DFT results

Zr₂Ir₂BiSb [P3m1, #156] by r²SCAN+D4, quasi-harmonic to first order => r²SCAN orientation-averaged coefficient of linear thermal expansion at 300 K 6.7 ppm/K, linear thermal expansivity α averaged from 300 K to 1000 K using the r2SCAN meta-GGA 6.9 ppm/K, thermodynamic Gruneisen parameter γth at T = 300 K from the r2SCAN meta-GGA 1.70
Zr₃Nb₂Ge₃B [P6₃/mcm, #193] by r²SCAN, quasi-harmonic to first order => r²SCAN orientation-averaged coefficient of linear thermal expansion at 300 K 7.1 ppm/K, linear thermal expansivity α averaged from 300 K to 1000 K using the r2SCAN meta-GGA 7.6 ppm/K, thermodynamic Gruneisen parameter γth at T = 300 K from the r2SCAN meta-GGA 1.55, thermal pressure coefficient αK_T at 300 K calculated with r²SCAN 3.44 MPa/K